Calculated properties

| crystal | space group | method | result |
|---|---|---|---|
| SrSiOSe2 | #19 | HSE06 hybrid DFT | unit cell volume 483.1 Å³; number of formula units Z 4 |
| PbIO3F | #6 | r2SCAN meta-GGA | unit cell volume 101.3 Å³; number of atoms in the cell 6 |
| KLiZnTe2 | P3m1 | r2SCAN meta-GGA | unit cell volume 147.2 Å³; number of atoms in the cell 5 |
| Co2Sb2PS | #6 | DFT (PBEsol) | unit cell volume 97.37 Å³; number of atoms in the cell 6; volume per atom 16.23 Å³ |
| Lu2BiInS6 | C2/m | r2SCAN+rVV10 | unit cell volume 1010 Å³; number of formula units Z 4; volume per atom 25.24 Å³ |
| marcasite-type OsP2 | Pnnm | r2SCAN-L | unit cell volume (6 atoms) 89.76 Å³; volume per atom 14.96 Å³ |
| Zn5Cu | #189 | r2SCAN meta-GGA | unit cell volume (6 atoms) 80.46 Å³ |
| NbFe3Te4 | P-43m | r2SCAN meta-GGA | unit cell volume (Z = 1) 216.2 Å³; volume per atom 27.02 Å³ |
| Rh2OS2 | #60 | r2SCAN+rVV10 | unit cell volume (Z = 4) 271.6 Å³ |
| Pb2SnSe3 | #164 | LAK | unit cell volume 184.2 Å³; number of formula units Z 1 |
| KB4O6F | #9 | r2SCAN meta-GGA | unit cell volume (Z = 4) 571.2 Å³ |
| Pt2PdSr2 | #71 | r2SCAN meta-GGA | unit cell volume (10 atoms) 231.7 Å³ |
| Zn4MgSeS2Te2 | #8 | SevenNet-0 (machine-learned potential) | unit cell volume 500.6 Å³; number of formula units Z 2; volume per atom 25.03 Å³ |
| Co4Lu3YC4 | #121 | BEEF-vdW | unit cell volume (Z = 2) 349.8 Å³ |
| rhombohedral FeBiO3 | - | AM05 | unit cell volume (hexagonal axes) 366.3 Å³; number of formula units Z 6; volume per atom 12.21 Å³ |
| InMg2AgS4 | #31 | r2SCAN meta-GGA | unit cell volume 377.6 Å³; number of formula units Z 2 |
| NbIr2TiO8 | #44 | DFT (PBEsol) | unit cell volume (Z = 2) 262.1 Å³ |
| 1T-PdSe2 | P-3m1 | rVV10 | unit cell volume 63.00 Å³; number of formula units Z 1 |
| γ-In2Se3 | - | r2SCANh | unit cell volume 893.1 Å³; number of formula units Z 6 |
| ZnMg3Se4 | #31 | r2SCAN meta-GGA | unit cell volume 405.3 Å³; number of formula units Z 2 |
| W2MgCaO8 | #12 | HSE06 hybrid DFT | unit cell volume (48 atoms) 731.5 Å³ |
| BiP | #160 | DFT (PBE) | unit cell volume (hexagonal axes, 6 atoms) 158.0 Å³ |
| AlIn2BAs4 | #38 | N12 | unit cell volume (Z = 2) 359.7 Å³ |
| zircon VLuO4 | - | DFT (PBEsol) | unit cell volume 303.2 Å³; number of atoms in the cell 24; volume per atom 12.63 Å³ |